Experimentally, unstrained Ru (hexagonal, P63/mmc) has a band gap of 0 eV (a metal, no gap). When hexagonal close-packed ruthenium (ε = +2% along [1-100], all other strain components zero) is calculated with MS2, the theoretical band gap is 0.00 eV. When a-Ge₀.₃₆As₀.₂Se₀.₄₄ is calculated with r²SCAN with HSE06's shift (remark: a learned potential made the glass; this method failed a lab check: Tauc gap, between like materials), the theoretical optical band gap (Tauc) is 1.011 eV. When RbBiIF3 (space group C2/m) is calculated with r²SCAN, the energy offset between the first and second valence bands is 0.16 eV. We ran r²SCAN on CaNiGeN (space group P4/nmm) and found that its avg. Bader charge (Ca) is 1.49 e, its avg. Bader charge (Ni) is -0.18 e, its avg. Bader charge (Ge) is 0.45 e and its avg. Bader charge (N) is -1.75 e. When tetragonal TiZnAl₂ (space group No. 123) is calculated with r²SCAN, the G is 89.8 GPa, the E-modulus is 214 GPa, the Poisson's ratio ν is 0.19, the calculated density is 4.62 g/cm^3, the bulk modulus (K) is 117 GPa and the Ranganathan–Ostoja-Starzewski anisotropy index is 0.03. When a-C-Si-H (31 at.% Si and 9 at.% H, balance C, ρ = 2.423 g/cm³) is calculated with r²SCAN+rVV10 (remark: a learned potential made the glass; this method failed its lab check; its conductivities tend to be low), the diffuson thermal conductivity (Allen-Feldman) at 300 K is 1.01 W/m·K and the 300 K thermal diffusivity is 0.534 mm²/s. We ran HSE06 on tetragonal Cs₃Au₂Br₇ (space group No. 139) and found that its theoretical E_gap with SO coupling is 0.00 eV. When tetragonal Li₂MnTiO₄ (space group No. 119) is calculated with r²SCAN+U, the net magnetization is 0.00 Bohr magnetons per atom. We ran r²SCAN on NiGa2 (space group I4/mmm) and found that its G is 71 GPa and its E-modulus is 179 GPa. When Na2Mn2TaSe6 (space group C2/m) is calculated with r²SCAN, the density of states at the Fermi energy is 0.14 per eV per atom. When C10H11F4N3O6 (space group C2) is calculated with HSE06, the theoretical lowest direct bandgap is 5.85 eV and the theoretical E_gap with SO coupling is 5.72 eV. When monoclinic ZnIn₂Cl₈ (space group No. 12) is calculated with r²SCAN+rVV10, the energy above hull (E_hull) is 32 meV atom⁻¹, the cohesive energy Ec is 3.01 eV/atom and the calculated density is 3.53 g/cm^3. We ran r²SCAN on monoclinic Co₃NiAs₄ (space group No. 6) and found that its theoretical band gap is 0.00 eV. When rhombohedral cesium germanium iodide is calculated with r²SCAN, the calculated density is 4.37 g/cm^3, the energy above the convex hull of competing phases is -19 meV atom⁻¹ and the cohesive energy Ec is 2.60 eV/atom. We ran PBEsol on cubic NaAgTe (space group No. 216) and found that its heat of formation is -0.42 eV/atom. We ran PET-OMAD-S (machine-learned potential) on rhombohedral MgHg₃S₂Te₂ (space group No. 160) and found that its Voigt–Reuss–Hill shear modulus is 14.05 GPa, its Young's modulus (Voigt–Reuss–Hill average) is 38.30 GPa, its c11 is 67.92 GPa, its c12 is 36.36 GPa, its c13 is 33.24 GPa and its c33 is 76.86 GPa. When orthorhombic Pd₅Pt₆Ga (space group No. 71) is calculated with r²SCAN, the average Bader volume of Pd is 14.0 Å3, the average Bader volume of Pt is 16.5 Å3 and the average Bader volume of Ga is 10.4 Å3. We ran r²SCAN+rVV10 on PrCd(100)/PbZrO₃(001) and found that its minimum atom–atom distance between film and substrate is 2.39 angstrom and its interface dipole barrier is 0.162 eV. We ran r²SCAN on the (0001) surface of Zr10Al6O (space group P-31m) (ending in half a plane of Zr2O over Zr3Al3) and found that its surface formation energy is 1.66 J/m². We ran the study of a defect in HSE06 (with r²SCAN's lattice and size correction) on interstitial H in zinc-blende GaAs (space group F-43m) and found that its donor ionisation energy EC − ED calculated with HSE06 is 0.38 eV and its HSE06 ionization energy of the deepest defect level, measured from the nearer band edge is 0.38 eV. We ran HSE06 on tetragonal TaRh₂Al (space group No. 139) and found that its electronic density of states near the Fermi level (within about 0.2 eV) is 0.149 states/eV per atom. We ran r²SCAN on monoclinic La₅YN₆ (space group No. 12) (remark: has imaginary modes) and found that its phonon ω_min (imaginary modes negative) is -205 1/cm and its upper limit of the phonon spectrum is 503 1/cm. We ran r²SCAN+rVV10 on tetragonal calcium hexafluorophosphate (space group No. 115) and found that its shortest P–F bond length is 1.55 angstrom and its shortest Ca–F bond length is 2.51 angstrom. We ran r²SCAN on rhombohedral Ta₃C₂ (space group No. 167) and found that its bulk resistivity times mean free path along the axis where the product is largest is 17.9 ×10⁻¹⁶ Ω m². When NaPd3O4 (space group Pm-3n) is calculated with r²SCAN, the shortest Pd–O bond length is 2.00 angstrom and the shortest Na–O bond length is 2.45 angstrom. We ran r²SCAN+U, scaled to measurement on CaCdW2O8 (space group I-4) and found that its Mn²⁺ luminescence energy from r2SCAN+U is 2.31 eV. When cubic Mg₆GaO₈ (space group No. 225) is calculated with r²SCAN, the one-dimensional r.m.s. amplitude of vibration of magnesium atoms at 298 K is 0.069 angstrom, the one-dimensional r.m.s. amplitude of vibration of gallium atoms at 298 K is 0.059 angstrom and the one-dimensional r.m.s. amplitude of vibration of oxygen atoms at 298 K is 0.067 angstrom. When Y5ScP6 (space group C2/m) is calculated with r²SCAN, the color coordinate L* is 67, the a* is 1, the b* (CIELAB color) is 1 and the chroma (C*ab) is 1. We ran vdW-DF-cx on a neutral Al-on-Ru antisite in RuCuAl4 (space group I4/mmm) (24-atom cell, from the pure elements) (remark: doubtful: it includes the strain energy of another functional's geometry) and found that its defect formation energy is 2.55 eV. When triclinic C₈H₂₀S₂Si₂ (space group No. 2) is calculated with r²SCAN+rVV10, the Si 3p orbital occupancy per atom is 1.9, the C 2p orbital occupancy per atom is 3.6, the carbon 2p band centre (filled states only, valence band top at zero) is -4.77 eV, the H 1s orbital occupancy per atom is 0.6, the hydrogen 1s band centre (filled states only, valence band top at zero) is -5.13 eV and the S 3p orbital occupancy per atom is 4.2. We ran r²SCAN on orthorhombic U₃Fe₄Ge₄ (space group No. 71) and found that its calculated density is 10.5 g/cm^3. When monoclinic Pd₂NiPtSi₂ (space group No. 11) ((4,4) superlattice) is calculated with HSE06, the heat of formation is -0.79 eV/atom.